DFT results

Formula & Symmetry & Theory & Result \\
\hline
YScIr$_{2}$Ge$_{4}$ & Immm, no. 71 & r²SCAN & volume of the conventional unit cell (Z = 4) 584.0 Å³; volume per atom 18.25 Å³ \\
Ni$_{3}$PdTe$_{8}$ & C2/m, no. 12 & MACE-MPA-0 (machine-learned potential) & cell volume V 576.2 Å³; number of atoms in the cell 24; volume per atom 24.01 Å³ \\